Formula	Symmetry	System	Method	Remark	Result
monoclinic ZnSb2F8	C2/m	-	r²SCAN+rVV10	-	me* along b 0.66 m0; effective electron mass at 14° to the [10−1] direction 1.1 m0; effective electron mass at 19° to the [101] direction 4.2 m0
Mg2CdZnSe4	I-42m	-	r²SCAN+rVV10	-	√⟨u²⟩ per Cartesian component for Mg at 298 K 0.123 Å; √⟨u²⟩ per Cartesian component for Cd at 298 K 0.132 Å; √⟨u²⟩ per Cartesian component for Zn at 298 K 0.122 Å; √⟨u²⟩ per Cartesian component for Se at 298 K 0.112 Å
triclinic Ca2MnSbO6	P-1	calculated at 600 K	r²SCAN+U	-	lattice thermal conductivity 3.0 W/m-K; κL (isotopically pure) 3.0 W/m-K; phonon thermal conductivity κph in grains of size 100 nm 2.6 W/m-K; lattice thermal diffusivity (D_lat) 0.91 mm²/s; volumetric heat capacity at constant volume 3.29 MJ/(m³ K); heat-capacity-weighted relative anharmonic linewidth (% of phonon frequency) 4.7
CuCdF6	R-3	-	r²SCAN	-	zz component of the F electric-field-gradient tensor in its principal axis system 24.2 ×10²¹ V/m²; (Vxx − Vyy)/Vzz at the F site 0.18
hexagonal Ca2Pd6As3	P-62m	-	r²SCAN	-	optical dielectric constant (real part, 633 nm) 1.2; ε″(633 nm) 17
a-Ti0.47Si0.31Nb0.22O2.11	-	-	r²SCAN+rVV10	a learned potential made the glass; this method failed its lab check; its conductivities tend to be low	harmonic (Allen-Feldman) thermal conductivity at 600 K 1.08 W/m-K
triclinic Th(HSO4)2(SO4)	P-1	-	r²SCAN	-	maximum phonon wavenumber 3561 cm⁻¹; frequency of the uppermost LO branch as q → 0 3561 cm⁻¹; centroid of the phonon DOS 634 cm⁻¹; TD derived from the average phonon frequency 1216 K; maximum phonon gap 1208 cm⁻¹; vibrational zero-point energy 117.9 meV per atom
orthorhombic ErPtGe	Pnma	-	r²SCAN	-	average atomic basin volume of erbium from Bader analysis 15.0 Å3; average atomic basin volume of platinum from Bader analysis 24.3 Å3; average atomic basin volume of germanium from Bader analysis 17.3 Å3
tetragonal CaPdAgGe2	I-4m2	-	r²SCAN	-	calculated energy band gap 0.00 eV
hexagonal Ti6CoAl2	P-62m	-	r²SCAN	-	mean net atomic charge of Ti from Bader analysis 0.89 e; mean net atomic charge of Co from Bader analysis -2.26 e; mean net atomic charge of Al from Bader analysis -1.53 e
orthorhombic Ce2OsN3	Immm	-	r²SCAN	-	ρλ product along the least favorable axis 203 ×10⁻¹⁶ Ω m²
monoclinic Pt5Cu	C2/m	(1 1 0) surface plane, thickness t = 5.3 Å	r²SCAN	-	surface formation energy 1.98 J/m²